First-principles data

- HfSn in P2₁3: PBEsol + SOC temperature coefficient of resistivity at 300 K 0.34 % per K, ρ(77 K) 28 μΩ·cm, 8 nm wire resistivity at 300 K along the best of three axes 140 μΩ·cm, current-weighted average electron MFP ⟨ℓ⟩ at 300 K 1.4 nm, Drude scattering time τ at 300 K 4.0 fs, electronic thermal conductivity from the Wiedemann–Franz law at 300 K 5.8 W/m-K
- K₃AlP₂ in Ibam, +2.4% biaxial strain in the (001) plane: r²SCAN energy difference ΔE with respect to the unstrained lattice 4.637 meV atom⁻¹, mean in-plane stress (negative in compression) 1.028 GPa
- Si, Ta migration by the interstitial mechanism, diamond-cubic, charge +1, unpaired electrons: 2: CCSD(T) embedded in RPA+ (remark: The program warned of embedding_orbital_count_uncertain) migration energy barrier for 3D percolation 2.64 eV
- CdBe₄Te₅ in I4̄, pair: Be Cd: a learned potential, in random cells that it relaxed and DFT didn't chemical ordering energy from an ML potential on its own optimized structures, without DFT reoptimization 13 meV atom⁻¹
- Ba6PtS5 in C2/m: HSE06 ion-clamped dielectric constant 4.84, optical refractive index 2.20, double refraction 0.001, below-gap reflectance 0.141, optical polarizability 52.3 Å³ per formula unit
- Ca₂Ag₃Au in Cm, (201̄) slab, CaAg-terminated, with Au beneath: r²SCAN electron work function 3.01 eV
- AgAlSe2 in P-4m2, +1.5% biaxial strain in the (001) plane: r²SCAN lowest ω_opt(Γ) (< 0 if imaginary) 48.86 cm⁻¹, lattice thermal conductivity κ_L along c at 300 K 1.087 W/m-K
- NaAg₃NiPdO₆ in R3c: r²SCAN heat of formation -0.71 eV atom⁻¹
- V3Se4 in C2/m, at 600 K: r²SCAN median mean free path of heat-carrying phonons 17 nm, median group velocity of heat-carrying phonons 2.6 km s⁻¹, median heat-carrier lifetime 6.1 ps
- CdZn₄S₂Te₃ in R3m, +1.6% biaxial strain in the (10-10) plane, other dimensions held: Stillinger-Weber (force field) energy difference ΔE with respect to the unstrained lattice 6.486 meV atom⁻¹, mean in-plane stress (negative in compression) 2.421 GPa
- Al2SiO5 in Pnnm, Mn on Al's site, site 4e at 0 0 0.24, in the growth that favours it most: r2SCAN with HSE06 band edges energy of defect formation with the Fermi level at the gap centre 0.10 eV
- Ca₂Ag₂Al in Immm: r²SCAN elastic stiffness C11 85.2 GPa, elastic stiffness C12 56.2 GPa, elastic stiffness C13 33.1 GPa, elastic stiffness C22 88.6 GPa, elastic stiffness C23 25.3 GPa, elastic stiffness C33 75.6 GPa
- MgHfO₃ in R3̄, at 600 K: r²SCAN median mean free path of heat-carrying phonons 34 nm, median group velocity of heat-carrying phonons 3.1 km s⁻¹, median heat-carrier lifetime 8.7 ps
- CoIr₂ in P3̄m1: r²SCAN largest local spin moment inside an integration sphere 2.00 Bohr magnetons
- V₃WAl₂C₂ in P3m1: PET-OMAD-S (machine-learned potential) volume per atom 12.1 Å^3/atom
- Y3Ni2Ga7 in Cmmm: r²SCAN Y 4d partial density of states at the Fermi level per eV per Y atom 0.59, Ni 3d partial density of states at the Fermi level per eV per Ni atom 0.51, Ga 4s partial density of states at the Fermi level per eV per Ga atom 0.031, Ga 4p partial density of states at the Fermi level per eV per Ga atom 0.30
- Mg₂Ir₃Si in Cmmm: r²SCAN modulus of rigidity (G) 113 GPa, elastic modulus 283 GPa, ν 0.25, theoretical density 13 g/cm^3, hydrostatic bulk modulus 190 GPa, universal anisotropy factor A_U 0.09
- MnPd₄PtAs in P4/mmm: r²SCAN Mn spin moment magnitude (with SOC) 4.23 Bohr magnetons, spin contribution to the total magnetic moment with SOC 4.53 μB per formula unit
- MgGeAs2 in I-42d, As vacancy: r2SCAN with HSE06 band edges emission bandwidth at 300 K for electron capture by a center of charge 0 0.23 eV
- Tm₂PdPtAs₂ in P4̄m2: PBEsol heat of formation -0.91 eV atom⁻¹
- Mg4Ag3Bi in R-3m: r²SCAN Ag 4d partial density of states at the Fermi level per eV per Ag atom 0.025, Bi 6s partial density of states at the Fermi level per eV per Bi atom 0.021, Bi 6p partial density of states at the Fermi level per eV per Bi atom 0.26
- Ba₃SrCa₂W₂O₁₂ in P1, at 300 K: r²SCAN cubic anharmonic force as a percentage of the harmonic force at classical thermal displacements 15, percent 4-phonon contribution to τ⁻¹ of heat-carrying phonons 21, percentage contribution of tunneling to thermal conductivity 43
- Hf₄CN₃ in Pm3̄m: r²SCAN averaged Hf self-IFC 239 N/m, averaged C self-IFC 245 N/m, averaged N self-IFC 203 N/m
- Si-Al-Ca-O glass (cation ratio Si:Al:Ca = 63:32:5): r²SCAN (remark: a learned potential made the glass) static dielectric constant 4.875
- UICl₂ in Cmcm: r2SCAN+rVV10 electron effective mass m_e* along the a direction 1.0 m₀, b-axis electron effective mass 1.3 m₀, m_e* along c 1.8 m₀
- In₂Bi₂Se₅ in P3̄m1: SCAN+rVV10 volume per atom 27.2 Å^3/atom
- Co₃Ni₂ in P4/mmm: MEAM (force field) (remark: without LO-TO splitting) highest-frequency Γ mode without LO–TO splitting 305 cm⁻¹
- YPtGa in Pnma: r²SCAN average phonon frequency of the Y atoms 134 cm⁻¹, average phonon frequency of the Pt atoms 91 cm⁻¹, average phonon frequency of the Ga atoms 159 cm⁻¹
- FeAuNi in I4mm: PBEsol density of states within about 0.2 eV of the Fermi energy 0.975 states/eV per atom, mean carrier speed at the Fermi energy 3.043 10⁵ m/s, spin polarization near E_F -66.68 %, polycrystalline shear modulus in the Voigt-Reuss-Hill approximation 61.85 GPa, polycrystalline Young's modulus (Hill) 167.3 GPa, elastic modulus C11 269.7 GPa
- c-BN, C(B)-Vac(N) pair: r²SCAN (remark: C_B–v_N can rearrange into a lower defect; v_N can rearrange into a lower defect) binding energy of the complex (positive means attraction) for C(B)⁺ + Vac(N)⁺ -> (C(B)–Vac(N))²⁺ 0.02 eV, binding energy of the complex (positive means attraction) for C(B)⁺ + Vac(N)⁰ -> (C(B)–Vac(N))⁺ 2.04 eV, binding energy of the complex (positive means attraction) for C(B)⁺ + Vac(N)⁻ -> (C(B)–Vac(N))⁰ 2.97 eV
- AlSb, +2.25% shear strain between [110] and [001]: evGW0@r2SCAN computed minimum direct band gap 2.490 eV; vs measured: unstrained AlSb (zincblende, F-43m): smallest direct gap = 2.39 eV (0 K)
- La₅CoBi₂ in Pbam: r2SCAN+rVV10 ε_2^inter(3 eV) 12, ε_2^inter(5 eV) 10